{"formula": "Ge(SeO₃)₂", "sg": "Pa3̄", "case": "nitrogen-on-oxygen substitution (NO)", "xc": "r2SCAN with HSE06 band edges", "N_unpaired (q = +3)": 0.00, "N_unpaired (q = +2)": 1, "N_unpaired (q = +1)": 0.00, "N_unpaired (q = 0)": 1, "N_unpaired (q = -1)": 0.00}
{"formula": "Ba₂MnNbS₆", "sg": "R3̄m", "xc": "r2SCAN", "mean Bader atomic volume of barium [Å³]": 26.4, "mean Bader atomic volume of manganese [Å³]": 9.6, "mean Bader atomic volume of niobium [Å³]": 11.6, "mean Bader atomic volume of sulfur [Å³]": 26.3}
{"formula": "Cu6InO8", "sg": "Fm-3m", "xc": "r2SCAN", "single-axis rms displacement u_rms (Cu, 0 K) [Å]": 0.039, "single-axis rms displacement u_rms (In, 0 K) [Å]": 0.032, "single-axis rms displacement u_rms (O, 0 K) [Å]": 0.053}
{"formula": "MgPtF6", "sg": "R-3", "xc": "r2SCAN", "ε∞": 2.56, "ε_ion": 1.95, "index of refraction": 1.60, "birefringence": 0.020, "below-bandgap Fresnel reflectance": 0.053, "optical polarizability [Å³ per formula unit]": 7.99}
{"formula": "dolomite-type SrSn(BO₃)₂", "sg": "R3̄", "xc": "r2SCAN", "remark": "without LO-TO splitting", "ω_max(Γ) [cm^-1]": 1241}
{"formula": "InSe₂", "sg": "C2/m", "xc": "G0W0 with spin-orbit coupling", "computed electronic band gap [eV]": 1.02}
{"formula": "orthorhombic perovskite EuNbO₃", "case": "(110) surface, terminated by half a layer of Nb over O", "xc": "r2SCAN", "local magnetic moment of the topmost Eu atoms [μB]": 6.56}
{"formula": "KHg₂O₂I", "sg": "P6₂22", "xc": "r2SCAN+rVV10", "computed lowest direct bandgap including spin-orbit interaction [eV]": 2.30}
{"formula": "Rh₅RuAl₆", "sg": "Cmmm", "xc": "HSE06", "Debye temperature derived from elastic moduli [K]": 564.9}
{"formula": "AgIrBr₂F₄", "sg": "P1̄", "xc": "HSE06", "computed electronic band gap [eV]": 0.00}
{"formula": "Fm3̄m LiF(100) on top of Pm3̄m ScF₃(110), fit 3", "xc": "r2SCAN+rVV10 with HSE06 band edges", "valence band offset Ev(LiF) − Ev(ScF₃) [eV]": 0.261, "conduction band offset Ec(LiF) − Ec(ScF₃) [eV]": 3.32}
{"formula": "I4/mcm Zr₂Ni(101)/Fm3̄m PbS(100) contact", "xc": "r2SCAN+rVV10 with HSE06 band edges", "remark": "this method failed a lab check: a barrier's change between two metals on one substrate", "Schottky barrier Φp [eV]": 0.25}
{"formula": "Sr₂CuCrO₃S", "sg": "P4/nmm", "xc": "r2SCAN", "mh (∥ ab) [m₀]": 2.6}
{"formula": "germanium(II) oxide", "sg": "P2₁2₁2₁", "xc": "r2SCAN", "remark": "signs depend on the cell's orientation", "frequency-doubling coefficient d14 [pm/V]": 1.54}
{"formula": "BaMg₂AgGa", "sg": "I4mm", "xc": "r2SCAN", "CIELAB lightness L*": 84, "CIELAB a*": -3, "CIELAB b* (+ yellow, − blue)": 1, "C* value in CIELAB color space": 3}
{"formula": "Na₂Cu₂Si₄O₁₁", "sg": "P1̄", "xc": "r2SCAN+U", "mean Bader atomic volume of sodium [Å³]": 8.9, "mean Bader atomic volume of copper [Å³]": 11.1, "mean Bader atomic volume of silicon [Å³]": 2.8, "mean Bader atomic volume of oxygen [Å³]": 16.6}
{"formula": "Y₂PdSn₆", "sg": "Cmmm", "xc": "r2SCAN", "second-order elastic constant C44 [GPa]": 38.2, "second-order elastic constant C55 [GPa]": 49.7, "second-order elastic constant C66 [GPa]": 42.7}
{"formula": "CdGa₄P₄S", "sg": "R3m", "case": "silicon-on-gallium substitution (SiGa), Wyckoff position 3a at (0, 0, 0.4), chemical potentials most favourable to the defect", "xc": "r2SCAN with HSE06 band edges", "formation energy E_f of the defect with charge +1 for a Fermi level at the top of the valence band [eV]": -1.09, "formation energy E_f of the defect with charge 0 for a Fermi level at the top of the valence band [eV]": 1.25, "formation energy E_f of the defect with charge -1 for a Fermi level at the top of the valence band [eV]": 3.71}
{"formula": "gamma0-lithium zinc silicate", "case": "(021) surface, terminated by 2 Li over 2 O, from the bulk band edges", "xc": "r2SCAN", "surface ionization potential [eV]": 6.45}
{"formula": "LaFe2Ge2", "sg": "I4/mmm", "xc": "r2SCAN+SOC", "volume [A^3/atom]": 17.2}
{"formula": "Pb₄CGe₃", "sg": "P4̄m2", "xc": "r2SCAN", "unit cell dimension a [Å]": 4.292, "c-axis length [Å]": 12.31, "density [g/cm3]": 7.752, "average nearest-neighbour interatomic distance [Å]": 2.607, "shortest C–neighbor distance in the first coordination shell [Å]": 2.449, "largest C–ligand distance in the first coordination shell [Å]": 2.449}
{"formula": "NaPtPuO₆", "sg": "P3̄1c", "xc": "r2SCAN", "on-site magnetic moment m_Pt [μB]": -0.03, "on-site magnetic moment m_Pu [μB]": 1.27, "on-site magnetic moment m_O [μB]": -0.08}
{"formula": "Sn₆SiO₈", "sg": "F4̄3m", "case": "p-type transport", "xc": "HSE06+SOC", "thermoelectric power (TEP) at 600 K with doping of 1e+18 per cubic centimetre [μV K⁻¹]": 743, "thermoelectric power (TEP) at 600 K with doping of 1e+19 per cubic centimetre [μV K⁻¹]": 545, "thermoelectric power (TEP) at 600 K with doping of 1e+20 per cubic centimetre [μV K⁻¹]": 346, "thermoelectric power (TEP) at 600 K with doping of 1e+21 per cubic centimetre [μV K⁻¹]": 146}
{"formula": "BaAl₂Te₄", "sg": "P4/nbm", "case": "small electron polaron", "xc": "r2SCAN+rVV10", "remark": "no self-trapped carrier was found", "trapping energy [eV]": 0.00}